Computed values

PbHfO3/SrHfO3 on PrScO3(001) was studied in a dielectric-dependent hybrid + SOC, where its valence band offset (PbHfO3 relative to SrHfO3) equals 1.271 eV, its theoretical Eg(PbHfO3) equals 3.424 eV and its theoretical Eg(SrHfO3) equals 6.371 eV.

Within HSE06, Na3NiPd3O8 [C2/m] is found to have a theoretical bandgap energy of 1.81 eV.

YAgAl [C2/m] was studied in r²SCAN, where its formation energy per atom equals -0.46 eV/atom.

LiBiSe2(10-14) [R-3m] was studied in r2SCAN+rVV10, where its surface ionization energy equals 4.98 eV.

CaPt2AlSn [P4/nmm] was studied in r²SCAN, where its ε″ (interband, 3 eV) equals 6.2 and its ε″ (interband, 5 eV) equals 6.3.

Within LDA, Zr2PbAsTe2 [P-4m2] is found to have a V/N of 22.7 A^3/atom.

BaPdPtZn [R3m] was studied in r²SCAN (remark: metallic, and in good metals electrons carry most of the heat), where its K/G equals 2.28, its speed of sound (longitudinal) equals 3.22 km/s, its speed of sound (transverse waves) equals 1.69 km/s, its mean sound velocity vm equals 1.89 km/s, its Debye temperature equals 197 K and its minimum lattice thermal conductivity equals 0.45 W m-1 K-1.

Within r2SCAN+rVV10 with HSE06 band edges, an arsenic atom occupying a germanium lattice site in cristobalite-like germanium diselenide [I-42d] is found to have a zero-phonon transition energy for electron capture by the q = 0 defect of 1.25 eV, a Franck–Condon shift for electron capture at charge 0 of 0.45 eV, a mean phonon energy of the q → q − 1 electron-capture transition with q = 0 of 20 meV, a lower limit on the Huang–Rhys factor for electron capture by a center of charge 0 of 22.3, a configuration-coordinate crossing-point barrier for electron capture by the 0 charge state of 0.35 eV and an emission peak energy for radiative electron capture in charge state 0 of 0.80 eV.

Within r²SCAN, rock salt calcium sulfide [Fm-3m] is found to have a Fröhlich α (electrons) of 1.52, an electron-polaron binding energy Eb of 67 meV, an electron polaron effective mass of 0.58 m₀, a Fröhlich electron-phonon coupling parameter for holes of 1.89, an E_bind of the hole polaron of 84 meV and a hole-polaron mass m_pol of 1.2 m₀.

LiYF4 [I41/a] was studied in PBE+D3, where its P-wave velocity equals 5.66 km/s, its speed of sound (shear) equals 2.89 km/s and its Debye temperature equals 417 K.

Within r2SCAN+rVV10, the Mössbauer signal from 121Sb nuclei in Na3Nd2SbSe6 [C2/m] is found to have an antimony isomer shift referenced to InSb of -8.19 mm/s, a quadrupolar coupling constant at the Sb nucleus of 1.18 mm/s, a Vzz at the Sb nucleus of -2.68 ×10²¹ V/m² and an electric field gradient asymmetry η at the antimony nucleus of 0.14.

ThPd2Si2 [I4/mmm] was studied in PBEsol + SOC, where its bulk resistivity at room temperature equals 18.0 uOhm cm.